Calculated properties

Formula	Space group	Case	Theory	Result	experiment
VO2	Pmn21	-	harmonic phonons (r2SCAN+U, with PBEsol+U's Born charges)	ratio of upper to lower edge of the lowest phonon band gap (r2SCAN+U, 1 if no gap) 1.02; phonon zero-point energy E_ZP from r2SCAN with a Hubbard U correction 71.6 meV per atom; S_vib (298 K, r2SCAN+U) 48.3 J/(mol K); r2SCAN+U harmonic constant-volume heat capacity at 298 K 55.8 J/(mol K)	V2O4 (P21/c): heat capacity = 117.1 J/(mol K) (298 K); VO2 (alpha, monoclinic, P21/c): standard entropy = 51.5 J/(mol K) (298 K)
AgO6Pt2	#162	-	r2SCAN	formation energy relative to the convex hull 107 meV per atom; cohesive energy per atom 3.84 eV atom⁻¹; D(E_F) 0.59 per eV per atom; unrenormalized Sommerfeld coefficient γ_0 12.60 mJ/(mol K²); mass per unit volume 9.31 g/cm³; DFT+SOC formation energy -0.391 eV atom⁻¹	-
Ag2NiW	#47	-	PBEsol+DMFT	Sommerfeld coefficient γ 9.916 mJ/(mol K²)	-
VPd8Al2	C2/m	-	r2SCAN	formation energy relative to the convex hull 40 meV per atom; cohesive energy per atom 4.59 eV atom⁻¹; D(E_F) 0.44 per eV per atom; unrenormalized Sommerfeld coefficient γ_0 11.3 mJ/(mol K²); mass per unit volume 9.90 g/cm³	-
Ca2Ge4Ni3Rh	#115	-	r2SCAN	formation energy relative to the convex hull 28 meV per atom; cohesive energy per atom 4.52 eV atom⁻¹; D(E_F) 0.42 per eV per atom; unrenormalized Sommerfeld coefficient γ_0 9.9 mJ/(mol K²); mass per unit volume 6.59 g/cm³	-
BaF6V	#2	-	r2SCAN+U	heat capacity at 50 K and constant volume 46.4 J/(mol K); heat capacity at 100 K and constant volume 94.4 J/(mol K); heat capacity at 200 K and constant volume 144.8 J/(mol K); heat capacity at 298 K and constant volume 168.0 J/(mol K); heat capacity at 600 K and constant volume 190.4 J/(mol K); heat capacity at 1000 K and constant volume 196.0 J/(mol K)	-
AgGaPt2	#123	-	r2SCAN	formation energy relative to the convex hull 3 meV per atom; cohesive energy per atom 4.70 eV atom⁻¹; D(E_F) 0.21 per eV per atom; unrenormalized Sommerfeld coefficient γ_0 2.00 mJ/(mol K²); mass per unit volume 15.31 g/cm³; DFT+SOC formation energy -0.396 eV atom⁻¹	-
TiCo2Sn	I4/mmm	-	PBEsol+DMFT	Sommerfeld coefficient γ 25.764 mJ/(mol K²)	-
GaIr3Zn2	#65	-	r2SCAN	formation energy relative to the convex hull 16 meV per atom; cohesive energy per atom 4.86 eV atom⁻¹; D(E_F) 0.29 per eV per atom; unrenormalized Sommerfeld coefficient γ_0 4.14 mJ/(mol K²); mass per unit volume 15.82 g/cm³; DFT+SOC formation energy -0.309 eV atom⁻¹	-
ilmenite CdO3Sn	#148	-	PET-OMAD-S (machine-learned potential)	linear CTE α_avg (300 K) 9.032 ppm/°C; Gruneisen gamma at 300 K 1.407; constant-pressure heat capacity at 300 K 101.70 J/(mol K); entropy at 298.15 K 112.80 J/(mol K)	-
Mo3S2Se6V	#6	+2.4% equibiaxial strain in (001)	PBEsol+DMFT	Sommerfeld coefficient γ 10.75 mJ/(mol K²)	-
AlMn2Ru	#216	-	r2SCAN	formation energy relative to the convex hull 17 meV per atom; cohesive energy per atom 4.47 eV atom⁻¹; D(E_F) 0.34 per eV per atom; unrenormalized Sommerfeld coefficient γ_0 3.16 mJ/(mol K²); mass per unit volume 7.12 g/cm³	-
AlPd8	#139	-	r2SCAN	formation energy relative to the convex hull 7 meV per atom; cohesive energy per atom 4.35 eV atom⁻¹; D(E_F) 1.16 per eV per atom; unrenormalized Sommerfeld coefficient γ_0 24.66 mJ/(mol K²); mass per unit volume 11.02 g/cm³	-
CoIrTi2	#225	-	r2SCAN	formation energy relative to the convex hull 0.0 meV per atom; cohesive energy per atom 6.04 eV atom⁻¹; D(E_F) 0.58 per eV per atom; unrenormalized Sommerfeld coefficient γ_0 5.48 mJ/(mol K²); mass per unit volume 10.12 g/cm³; DFT+SOC formation energy -0.736 eV atom⁻¹	-
Cu2PdSc8	#12	-	r2SCAN	formation energy relative to the convex hull 25 meV per atom; cohesive energy per atom 4.28 eV atom⁻¹; D(E_F) 0.60 per eV per atom; unrenormalized Sommerfeld coefficient γ_0 15.5 mJ/(mol K²); mass per unit volume 4.35 g/cm³	-
As2Ni3Zr	#12	-	r2SCAN	formation energy relative to the convex hull 28 meV per atom; cohesive energy per atom 4.85 eV atom⁻¹; D(E_F) 0.49 per eV per atom; unrenormalized Sommerfeld coefficient γ_0 6.96 mJ/(mol K²); mass per unit volume 8.32 g/cm³	-